Q: What does MACE-MPA-0 (machine-learned potential) give for SrCuYS3 (Cmcm)?
A: The cell volume is 525.8 Å³ and the number of formula units Z is 4.

Task: estimate the GGA-PBEsol result for FeCo3 (Cmmm).
Answer: cell volume 84.69 Å³ and number of atoms in the cell 8

Q: What does rev-vdW-DF2 give for S (Pnnm)?
A: The cell volume is 607.2 Å³, the number of atoms in the cell is 24 and the volume per atom is 25.30 Å³.

Q: What does HSE06 give for CsIO3 (R3m)?
A: The cell volume (hexagonal axes, 15 atoms) is 317.7 Å³.

Q: What does r²SCAN give for LaYbO3 (Pnma)?
A: The cell volume (Z = 4) is 295.8 Å³.

Q: What does GGA-PBEsol give for ScPdNi4 (F-43m)?
A: The cell volume is 297.6 Å³, the number of atoms in the cell is 24 and the volume per atom is 12.40 Å³.

Task: estimate the MACE-MPA-0 (machine-learned potential) result for ZrNb3CrN5 (R3m).
Answer: cell volume (hexagonal axes) 322.2 Å³, number of atoms in the cell 30 and volume per atom 10.74 Å³

Q: What does optPBE-vdW give for NaLi3Be2Te4 (Cm)?
A: The cell volume is 470.2 Å³, the number of formula units Z is 2 and the volume per atom is 23.51 Å³.

Q: What does GGA-PBEsol give for Ni2MnSb (P42/mmc)?
A: The cell volume is 221.1 Å³ and the number of formula units Z is 4.

Q: What does HSE06 give for Ag2CuGa2 (I4mm)?
A: The cell volume (10 atoms) is 161.5 Å³.

Task: estimate the r²SCAN result for TaNb2W3C5 (Cm).
Answer: cell volume (Z = 2) 256.6 Å³ and volume per atom 11.66 Å³

Q: What does rigid-ion Morse (force field) give for Ba3Ti2SnO9 (Cmmm)?
A: The cell volume (Z = 2) is 396.6 Å³.

Q: What does revTPSS give for PdTe2 (P-3m1)?
A: The cell volume (Z = 1) is 72.99 Å³.

Q: What does r²SCAN give for Ag6TeS6 (R-3m)?
A: The cell volume (hexagonal axes, 39 atoms) is 825.5 Å³ and the volume per atom is 21.17 Å³.

Q: What does SevenNet-l3i5 (machine-learned potential) give for SnB2VO6 (R-3)?
A: The cell volume (hexagonal axes, 30 atoms) is 332.5 Å³.

Q: What does GGA-PBEsol give for Sr2Ga3Al5 (P2)?
A: The cell volume (10 atoms) is 213.7 Å³.

Q: What does r2SCAN+rVV10 give for Ca2TeS (I-42d)?
A: The cell volume is 498.9 Å³ and the number of formula units Z is 4.

Task: estimate the r2SCAN+rVV10 result for K8Hg2In5VTe16 (P-42m).
Answer: cell volume (Z = 1) 1073 Å³

Task: estimate the HSE06 result for MAX-phase V2GaC.
Answer: cell volume (Z = 2) 92.69 Å³

Task: estimate the SCAN result for ottemannite Sn2S3 (Pnma).
Answer: cell volume (20 atoms) 489.6 Å³

Q: What does PET-OMat-S (machine-learned potential) give for Ga2Al2Sb3P (P3m1)?
A: The cell volume is 220.8 Å³, the number of formula units Z is 1 and the volume per atom is 27.60 Å³.

Task: estimate the r2SCAN+rVV10 result for MoO3 (P63/m).
Answer: cell volume (24 atoms) 359.3 Å³

Q: What does GGA-PBEsol give for TlGa3Te4S4 (P1)?
A: The cell volume is 300.0 Å³, the number of atoms in the cell is 12 and the volume per atom is 25.00 Å³.

Task: estimate the MACE-MPA-0+D3(BJ) (machine-learned potential) result for Li2SbTaO6 (R3).
Answer: cell volume (hexagonal axes) 335.5 Å³ and number of atoms in the cell 30